LDA predicts that monoclinic Ag1 Mo1 P2 Se6 [C2] has a unit-cell volume (Z = 2) of 450.9 Å³.

PBEsol gives In3SeS [P2/m] a unit-cell volume (10 atoms) of 249.1 Å³.

HSE06 gives tetragonal Fe1 Lu1 Si1 [I4/mmm] (remark: doubtful: it relaxed to a cell whose proportions differ from the given one's by over 8%) a unit-cell volume (12 atoms) of 214.4 Å³.

r2SCANh predicts that tetragonal PbTiO3 has a unit-cell volume of 65.90 Å³ and a number of atoms in the cell of 5.

PET-OMat-S (machine-learned potential) gives orthorhombic Al3 Ga1 Pd2 [Fmm2] a unit-cell volume of 397.8 Å³ and a number of formula units Z of 4.

PBE predicts that tetragonal Ge2 O6 Ti1 Zr1 [P4/mmm] has a unit-cell volume (10 atoms) of 129.9 Å³.

MACE-MPA-0 (machine-learned potential) predicts that ZnCd3O4 [P-43m] has a unit-cell volume of 125.6 Å³ and a number of atoms in the cell of 8.

PBE gives trigonal Mo1 N2 Nb1 [P3m1] a unit-cell volume of 51.17 Å³ and a number of formula units Z of 1.